First-principles data

compound; space group; system; experimental value; functional; polycrystalline longitudinal elastic wave velocity v_l [km/s]; polycrystalline transverse sound velocity [km/s]; elastic-constant Debye temperature T_D [K]
fcc zirconium; -; -; "Zr (P63/mmc): transverse speed of sound = 2.3 km/s; Zr (hexagonal, P63/mmc): longitudinal speed of sound = 4650 m/s (298 K); Zr (phase not stated): Debye temperature = 290 K (calorimetric, from low-temperature specific heat, critically selected value)"; EAM (force field); 4.424; 2.062; 242.2
ZrInN2; P4/mmm, #123; -; -; DFT (PBEsol); 6.289; 3.232; 465.1
K3AuO (potassium auride oxide); Pm-3m, #221; -1% biaxial strain parallel to (001); -; DFT (PBEsol); 3.184; 1.817; 199.0
alpha-aluminum; -; at 10 GPa; "Al (Fm-3m) at ambient pressure: longitudinal speed of sound = 6.32 km/s (at 5 MHz), transverse speed of sound = 3.1 km/s (torsion wave in bar); Al (fcc, Fm-3m) at ambient pressure: Debye temperature = 428 K"; PET-OMAD-S (machine-learned potential); 7.954; 4.258; 578.6
K4Br3Cl; Pm-3m, #221; -; -; DFT (PBEsol); 3.239; 1.806; 184.5
β-LiPb; Pm-3m; -; -; PET-OMAD-S (machine-learned potential); 2.489; 1.256; 150.5
YZnPb; F-43m, #216; -; -; PET-OMAD-S (machine-learned potential); 2.953; 1.225; 141.8
CaAlSiH; P3m1, #156; -3% biaxial strain parallel to (0001); -; DFT (PBEsol); 7.168; 4.225; 550.8
α-LiAlO2; R-3m; +0.8% biaxial strain in the (11-20) plane; unstrained LiAlO2 (phase not stated): Debye temperature = 676 K (calorimetric, low-temperature heat capacity); DFT (PBEsol); 9.063; 5.505; 898.9
TiNbMoAl; F-43m, #216; lattice parameters set to TiNbMoRu values; -; SevenNet-0 (machine-learned potential); 5.465; 1.744; 235.3
rock-salt magnesium sulfide; Fm-3m, #225; -; -; DFT (PBEsol); 7.523; 4.523; 575.3
diamond cubic silicon; -; -; longitudinal speed of sound = 9.04 km/s, transverse speed of sound = 5.84 km/s (approximate), Debye temperature = 645 K (single crystal, 280 K); GFN1-xTB (tight binding); 8.306; 4.695; 555.0